orthorhombic RhPtSiAs (Pmn2<sub>1</sub>); DFT-r2SCAN; cell volume: 122.9 Å³; number of formula units Z: 2
monoclinic NaInCl<sub>2</sub>F<sub>2</sub> (P2/c); r2SCAN+rVV10; cell volume: 225.4 Å³; number of formula units Z: 2
Mo2Ru3Al2Rh (Amm2); r2SCAN+SOC; cell volume: 227.6 Å³; number of formula units Z: 2
cubic HfCoPdZn (F-43m); DFT-r2SCAN; cell volume: 239.4 Å³; number of formula units Z: 4
BaAg2GeSi (I4mm); DFT-PBEsol; cell volume: 214.6 Å³; number of formula units Z: 2
rhombohedral RuCo<sub>2</sub>NiSi<sub>8</sub> (R3m); MACE-MPA-0 (machine-learned potential); cell volume (hexagonal axes, 36 atoms): 490.0 Å³; volume per atom: 13.61 Å³
tetragonal ScLiZr<sub>2</sub>O<sub>6</sub> (I-42m); SevenNet-l3i5 (machine-learned potential); cell volume: 257.8 Å³; number of atoms in the cell: 20
tetragonal platinum(II) sulfide (PtS) (P4<sub>2</sub>/mmc); PET-OMat-S (machine-learned potential); cell volume: 76.06 Å³; number of atoms in the cell: 4; volume per atom: 19.01 Å³